- LiCu3TiS4 (P-43m, #215): DFT-PBE unit cell volume (Z = 1) 167.7 Å³, volume per atom 18.63 Å³
- NaLiCO3 (C2/m, #12): DFT-PBEsol unit cell volume 259.8 Å³, number of formula units Z 4
- zinc-blende CdTe (F-43m, #216): r²SCAN+D4 unit cell volume (8 atoms) 278.4 Å³
- NiAs-type SnCu (P63/mmc, #194): BEEF-vdW unit cell volume 79.76 Å³, number of formula units Z 2
- LiIn3As2Se2 (P-4m2, #115): DFT-PBEsol unit cell volume 215.9 Å³, number of formula units Z 1
- WCl4 (C2/m, #12): rev-vdW-DF2 unit cell volume 462.6 Å³, number of atoms in the cell 20
- Zr4In (I4/m): r²SCAN+SOC unit cell volume (10 atoms) 227.7 Å³
- HgCd7Si8As4P12 (P1, #1): r²SCANh unit cell volume 696.3 Å³, number of formula units Z 1
- AsI3 (P21/c): r²SCAN+D4 unit cell volume 637.4 Å³, number of atoms in the cell 16
- V6PtAu (Pm-3, #200): DFT-r2SCAN unit cell volume (8 atoms) 113.2 Å³
- MgPbF6 (P4/mmm, #123): PBE+D3(BJ) unit cell volume (8 atoms) 146.4 Å³
- CoNiPd2 (P-6m2, #187): MACE-MPA-0 (machine-learned potential) unit cell volume 107.3 Å³, number of atoms in the cell 8